Calculated properties

monoclinic TlLuBeF6 in P2_1/m, no. 11 was studied in r²SCAN + SOC, where its valence-band spin splitting Δ_v equals 0.00 meV, its spin-splitting parameter α of the valence band equals 0.00 eV Å, its spin-splitting energy ΔE (CB) equals 0.00 meV and its k-linear conduction-band spin-splitting coefficient equals 0.00 eV Å.